Calculated properties

HSE03 run on wurtzite boron monophosphide (remark: doubtful: it includes the strain energy of another functional's geometry) finished: energy relative to the zinc blende structure = 12.40 meV/atom